{"formula": "Ba1 Pb2 Rb2 S4", "sg": "No. 12", "xc": "r2SCAN+rVV10", "electric field gradient V_zz at Rb [×10²¹ V/m²]": -3.62, "rubidium electric field gradient (EFG) asymmetry parameter": 0.02, "absolute value of the nuclear quadrupole coupling constant of rubidium [MHz]": 11.7, "position of the highest-frequency peak in the rubidium NQR spectrum [MHz]": 5.85, "electric field gradient V_zz at Ba [×10²¹ V/m²]": -7.13, "barium electric field gradient (EFG) asymmetry parameter": 0.17}
{"formula": "CsRb3Cu2P2", "sg": "Pm", "xc": "HSE", "calculated direct gap E_g^dir [eV]": 1.70, "calculated E_gap with SO coupling [eV]": 1.69}
{"formula": "Ca4 Cu3 P5 Zn2", "sg": "No. 194", "case": "electrons", "xc": "r2SCAN with spin–orbit coupling", "remark": "The undoped crystal's own electrons and holes change the coefficient by 10 μV/K or more up to 10¹⁹ per cm³ at 300 K, up to 10²⁰ at 600 K and up to 10²⁰ at 900 K, and the second set's often at heavier doping and lower temperature too. Those values, of which some even have their sign reversed, hang on the gap, and on giving electrons and holes the same relaxation time. r2SCAN usually makes a gap too narrow. HSE06 gives these bands a gap of 0.59 eV", "thermoelectric power (TEP) at 900 K with doping of 1e+18 per cubic centimetre [μV/K]": 48, "thermoelectric power (TEP) at 900 K with doping of 1e+19 per cubic centimetre [μV/K]": 38, "thermoelectric power (TEP) at 900 K with doping of 1e+20 per cubic centimetre [μV/K]": -70, "thermoelectric power (TEP) at 900 K with doping of 1e+21 per cubic centimetre [μV/K]": -156}
{"formula": "Co6 Mn5 Si1", "sg": "No. 71", "xc": "r²SCAN", "volume dependence of the magnetic moment, ∂ln m/∂ln V": 0.25, "bulk modulus (K) [GPa]": 214}